VNi3Ir in Cm
functional: r2SCAN meta-GGA
volume of the conventional unit cell (10 atoms): 117.4 Å³

PbSiGe2 in P1
functional: PET-OMat-S (machine-learned potential)
volume of the conventional unit cell: 216.2 Å³
number of formula units Z: 2

Mn2FeSn in F-43m
functional: HSE06 hybrid DFT
volume of the conventional unit cell: 272.9 Å³
number of formula units Z: 4

CaCoTi(PO4)3 in R3c
functional: r²SCAN+U
volume of the conventional unit cell (hexagonal axes): 1373 Å³
number of atoms in the cell: 108
volume per atom: 12.71 Å³

Sr2RuCdO6 in C2/m
functional: HSE06 hybrid DFT
volume of the conventional unit cell (Z = 2): 267.7 Å³

ordered BaTe0.5Se0.5 in P4/mmm
functional: r2SCAN meta-GGA
volume of the conventional unit cell: 139.9 Å³
number of atoms in the cell: 4

HfNi4Hg in F-43m
functional: TM
volume of the conventional unit cell (24 atoms): 313.5 Å³

MgPd4Zn2Ga in P4/mmm
functional: r²SCAN+SOC
volume of the conventional unit cell (8 atoms): 115.5 Å³

monoclinic disilver carbonate
functional: PET-OMat-S (machine-learned potential)
volume of the conventional unit cell (Z = 2): 162.4 Å³

SrTaO2N in P4/mbm
functional: r2SCAN meta-GGA
volume of the conventional unit cell: 129.8 Å³
number of formula units Z: 2

Nb2WSi2 in P4/mbm
functional: r2SCAN meta-GGA
volume of the conventional unit cell: 152.7 Å³
number of formula units Z: 2
volume per atom: 15.27 Å³

SrGe2I3Br3 in Cm
functional: rev-vdW-DF2
volume of the conventional unit cell (18 atoms): 636.8 Å³

lanthanum diantimonide (LaSb2) in Cmce
functional: r²SCAN+rVV10
volume of the conventional unit cell: 736.3 Å³
number of atoms in the cell: 24

epsilon-dititanium nitride in P42/mnm
functional: AM05
volume of the conventional unit cell: 72.21 Å³
number of atoms in the cell: 6

Ga4AlSb2As3 in Imm2
functional: DFT (PBEsol)
volume of the conventional unit cell: 501.5 Å³
number of atoms in the cell: 20
volume per atom: 25.07 Å³

TaSi2C3 in P3m1
functional: PET-OMat-S (machine-learned potential)
volume of the conventional unit cell (6 atoms): 70.45 Å³

O3-LiVO2
functional: RPBE
volume of the conventional unit cell (hexagonal axes): 110.0 Å³
number of atoms in the cell: 12

Co3Zn2Ge2 in R-3m
functional: DFT (PBEsol)
volume of the conventional unit cell (hexagonal axes): 262.3 Å³
number of atoms in the cell: 21

FeAs2 in Pnnm
functional: r2SCAN meta-GGA
volume of the conventional unit cell: 89.90 Å³
number of atoms in the cell: 6
volume per atom: 14.98 Å³

KLiS in P4/nmm
functional: WC
volume of the conventional unit cell: 127.9 Å³
number of atoms in the cell: 6

Mg3Zn3Se4Te2 in P3m1
functional: PET-OMAD-S+D3(BJ) (machine-learned potential)
volume of the conventional unit cell: 304.0 Å³
number of atoms in the cell: 12

GeSi3C3Sn in P3m1
functional: DFT (PBEsol)
volume of the conventional unit cell: 222.6 Å³
number of formula units Z: 2

wurtzite zinc monoxide in P63mc
functional: LDA+U
volume of the conventional unit cell: 45.85 Å³
number of formula units Z: 2

AgBe7Sn8As16 in I-4
functional: r²SCANh
volume of the conventional unit cell (64 atoms): 1447 Å³

ZrTeS2 in Pm
functional: rev-vdW-DF2
volume of the conventional unit cell: 187.2 Å³
number of atoms in the cell: 8

Au3GaSe4 in I-42m
functional: DFT (PBEsol)
volume of the conventional unit cell: 391.0 Å³
number of atoms in the cell: 16

2H-metallic silver
functional: DFT (PBEsol)
volume of the conventional unit cell (2 atoms): 33.45 Å³
volume per atom: 16.72 Å³

TiNb2O5 in Cc
functional: r²SCAN+U
volume of the conventional unit cell: 1092 Å³
number of formula units Z: 12

Fe2Ti2O7 in C2/m
functional: HSE06 hybrid DFT
volume of the conventional unit cell: 267.7 Å³
number of atoms in the cell: 22

Ni2TeO6 in P312
functional: r2SCAN meta-GGA
volume of the conventional unit cell (Z = 1): 91.35 Å³

TiGeSi2N4O2 in P1
functional: r²SCAN+D3(BJ)-ATM
volume of the conventional unit cell: 133.0 Å³
number of formula units Z: 1

gadolinium orthotantalate (GdTaO4) in Cmc21
functional: r2SCAN meta-GGA
volume of the conventional unit cell: 317.3 Å³
number of atoms in the cell: 24